## Au7Ge [Fm-3m]
PET-OMAD-S (machine-learned potential) results
conventional cell volume (32 atoms): 546.3 Å³

## tetragonal In4AgY5 [P4/mmm]
r²SCAN results
conventional cell volume (Z = 1): 259.5 Å³